Calculated properties

LuFe4B (space group P6/mmm) | DFT (PBE) | cell volume (12 atoms) 151.9 Å³